First-principles data

At the r2SCAN shifted to the HSE06 gap level, NaBa4Pu3O12 [C2/m] shows a principal refractive index at 589 nm (5° from a) of 2.05, a principal refractive index at 589 nm (axis nearly normal to the ab plane) of 2.12 and a refractive index along the b axis at 589 nm of 2.13.
At the r2SCAN shifted to the HSE06 gap level, shimazakiite-4O (Ca2B2O5) shows a refractive index na at 589 nm of 1.63, a refractive index along the b axis at 589 nm of 1.67 and a refractive index along the c axis at 589 nm of 1.68.
According to r2SCAN+U shifted to the HSE06 gap, triclinic FrCuFeF6 [P1, No. 1] has an index of refraction at 589 nm for light polarized 14° from the c-axis of 1.54, a refractive index at 589 nm in a direction 37° from the b axis of 1.57 and a principal refractive index at 589 nm (3° from a) of 1.59.
According to r2SCAN shifted to the HSE06 gap, orthorhombic BaCu2CrS4 [I222, No. 23] has a refractive index na at 589 nm of 3.35, a refractive index along the b axis at 589 nm of 2.22 and a refractive index along the c axis at 589 nm of 2.87.
At the r2SCAN shifted to the HSE06 gap + spin-orbit coupling level, Ba2(OH)2ICl [P3m1] shows a refractive index for 589 nm light polarised normal to the c axis of 1.77 and a refractive index along the c axis at 589 nm of 1.79.
At the r2SCAN+rVV10 shifted to the HSE06 gap level, C7H8O3S [P212121] shows a refractive index na at 589 nm of 1.73, a refractive index along the b axis at 589 nm of 1.92 and a refractive index along the c axis at 589 nm of 1.78.
According to r2SCAN shifted to the HSE06 gap, monoclinic Na5PuO4 [C2/m, No. 12] has a principal refractive index at 589 nm (30° from a) of 1.31, a refractive index at 589 nm in a direction 3° from the b axis of 1.11 and an index of refraction at 589 nm for light polarized 40° from the c-axis of 1.81.
At the r2SCAN+rVV10 shifted to the HSE06 gap level, monoclinic C5H4O2S3 [P21/c, No. 14] shows a refractive index nearly perpendicular to (100) at a wavelength of 589 nm of 2.07, an index of refraction at 589 nm for light polarized 7° from the c-axis of 2.23 and a refractive index along the b axis at 589 nm of 2.32.
At the r2SCAN+U shifted to the HSE06 gap level, monoclinic Ca2TiVO6 [P21/m, No. 11] shows a refractive index along the b axis at 589 nm of 2.38, an index of refraction at 589 nm for light polarized 10° from the c-axis of 2.42 and a principal refractive index at 589 nm (11° from a) of 2.48.
According to r2SCAN shifted to the HSE06 gap, BiCuNiSe3 [P212121] has a refractive index na at 589 nm of 4.22, a refractive index along the b axis at 589 nm of 4.63 and a refractive index along the c axis at 589 nm of 4.71.
At the r2SCAN shifted to the HSE06 gap + spin-orbit coupling level, monoclinic KNa3Au2Bi2 [Pm, No. 6] shows a refractive index along the b axis at 589 nm of 2.84, a refractive index nearly perpendicular to (100) at a wavelength of 589 nm of 3.54 and an index of refraction at 589 nm for light polarized 3° from the c-axis of 3.70.